DFT results

| Crystal | Symmetry | Functional | Unit cell volume (hexagonal axes, 30 atoms) [Å³] |
|---|---|---|---|
| K2CdSnI6 | R3 | DFT (r2SCAN) | 1286 |